First-principles data

- Ga3PAs2 (C2/m), C2/m order with 50% unlike pairs: DFT-HSE06 (remark: doubtful: it includes the strain energy of another functional's geometry) energy per atom referenced to the C2/m-ordered phase with 56% unlike pairs -5.367 meV/atom